Computed values

DFT-r2SCAN run on Hf2Te [#12] finished: work of adhesion to MgO(001) by r2SCAN = 0.33 J/m², energy of the interface with MgO(001) by r2SCAN = 1.37 J/m², wetting ratio with MgO(001) by r2SCAN = 0.27
DFT-r2SCAN run on AsAu5Pd6 [#65], partner: MgO(001) finished: work of adhesion to MgO(001) by r2SCAN = 0.59 J/m²